| Crystal | Space group | Functional | Remark | Result |
|---|---|---|---|---|
| ScIn2AlN4 | R3m, No. 160 | DFT-PBEsol | - | cell volume V (hexagonal axes) 266.9 Å³; number of formula units Z 3 |
| CoRu3 | R-3m, No. 166 | DFT-PBE | doubtful | cell volume V (hexagonal axes) 156.9 Å³; number of atoms in the cell 12 |
| MnCo2Zn | Fm-3m, No. 225 | MACE-MPA-0 (machine-learned potential) | - | cell volume V (Z = 4) 189.6 Å³ |
| BaCO3 | R3m, No. 160 | WC | - | cell volume V (hexagonal axes) 220.7 Å³; number of atoms in the cell 15 |
| epsilon-TaN | P-62m, No. 189 | SevenNet-0 (machine-learned potential) | - | cell volume V (Z = 3) 69.28 Å³ |
| FeO | Cmcm, No. 63 | DFT-PBEsol | doubtful: the cell's symmetry or starting geometry may have kept it from a lower structure | cell volume V (Z = 4) 86.15 Å³ |
| MgHgPt3Si | R3m, No. 160 | PET-OMAD-S (machine-learned potential) | - | cell volume V (hexagonal axes, 18 atoms) 291.5 Å³ |
| HfGeN2 | P4/mmm | DFT-PBE | - | cell volume V (Z = 1) 47.79 Å³ |
| AgCuMnSiTe4 | I-4, No. 82 | PET-OMat-S (machine-learned potential) | - | cell volume V (16 atoms) 467.9 Å³ |
| ScTe4 | P4/mcc, No. 124 | DFT-r2SCAN | - | cell volume V 322.2 Å³; number of atoms in the cell 10 |
| zinc-blende ZnS | F-43m | DFT-r2SCAN | - | cell volume V 156.5 Å³; number of atoms in the cell 8 |
| RuPd2Ni3GeSi2 | Amm2, No. 38 | DFT-PBEsol | - | cell volume V 224.1 Å³; number of atoms in the cell 18 |
| C13H14Co | Pc, No. 7 | r2SCAN+rVV10 | - | cell volume V 454.7 Å³; number of formula units Z 2 |
| Bi4O4Cl3Br | Amm2, No. 38 | optB88-vdW | - | cell volume V 485.5 Å³; number of formula units Z 2 |
| Cs3KPt2H4 | P-4m2, No. 115 | r2SCAN+D3(BJ)-ATM | - | cell volume V 281.9 Å³; number of formula units Z 1 |
| CsCdZn3As3 | Pmm2 | PET-OMAD-S (machine-learned potential) | - | cell volume V (Z = 1) 189.1 Å³ |
| MoRh3Al2 | P4/mmm, No. 123 | optPBE-vdW | - | cell volume V 84.08 Å³; number of formula units Z 1 |
| Sr4Ag2C6Se5 | P321, No. 150 | DFT-r2SCAN | - | cell volume V (Z = 1) 358.4 Å³ |
| BaO6Br2 | C2/c, No. 15 | SevenNet-0 (machine-learned potential) | doubtful: it relaxed to a cell whose proportions differ from the given one's by over 8% | cell volume V (36 atoms) 710.7 Å³; volume per atom 19.74 Å³ |
| Na4SiO4 | P-1 | DFT-PBEsol | - | cell volume V (18 atoms) 231.6 Å³ |
| SiO2 | P6322, No. 182 | PET-OMAD-S (machine-learned potential) | - | cell volume V (12 atoms) 191.8 Å³ |
| Cs2GeF6 | Fm-3m, No. 225 | DFT-HSE06 | - | cell volume V 760.7 Å³; number of formula units Z 4 |
| Cu2Al3 | P-3m1, No. 164 | DFT-r2SCAN | - | cell volume V (Z = 1) 72.70 Å³ |
| BiScS2 | P21/m, No. 11 | r2SCAN+rVV10 | - | cell volume V 196.6 Å³; number of formula units Z 2 |